PBE run on Tl3SbS3 (R3m, rhombohedral) finished: theoretical smallest direct gap = 0.72 eV
r²SCAN run on Ca3YNi6 (P2/m) finished: mean atomic volume = 17.6 Å³/atom
PET-OMat-S+D3(BJ) (machine-learned potential) run on Bi2Te3, sheet, two layers, parallel, Te over Bi finished: interlayer binding energy Eb of the two sheets = 0.356 J m⁻²
r²SCAN run on CuMnBaAs2 (Cccm, orthorhombic) finished: mean atomic volume = 22.1 Å³/atom